GeNb2O6 (#9) / DFT (r2SCAN) / cell volume V: 458.3 Å³ / number of formula units Z: 4
Ca2PN3 (#64) / DFT (r2SCAN) / cell volume V: 601.0 Å³ / number of atoms in the cell: 48
LaMnRuGe2 (#119) / DFT (r2SCAN) / cell volume V (10 atoms): 188.4 Å³
CdCN2 (R-3m) / DFT (r2SCAN) / cell volume V (hexagonal axes): 159.7 Å³ / number of atoms in the cell: 12 / volume per atom: 13.31 Å³
GdPaPt2 (#11) / DFT (r2SCAN) / cell volume V: 181.3 Å³ / number of formula units Z: 2
RuGe (Pm-3m) / MACE-MPA-0 (machine-learned potential) / cell volume V (Z = 1): 27.68 Å³
Zr3NiPd2 (#63) / DFT (r2SCAN) / cell volume V: 437.5 Å³ / number of formula units Z: 4
InB3N3P (#160) / DFT (PBEsol) / cell volume V (hexagonal axes, 24 atoms): 228.6 Å³